{"formula": "CaMoSe4", "sg": "I41/a", "xc": "BLYP", "calculated E_g [eV]": 0.22}
{"formula": "Pt3Ge", "sg": "#140", "xc": "r2SCAN meta-GGA", "crystal elongation from the Wulff construction": 1.08, "Wulff shape flatness": 1, "proportion of the equilibrium particle surface occupied by the dominant facet type [%]": 49, "area-averaged γ of the equilibrium crystal shape (ECS) [J m-2]": 1.418, "E_form (5 nm NP) [eV atom⁻¹]": -0.137, "degree of sphericity of the equilibrium crystal habit": 0.95}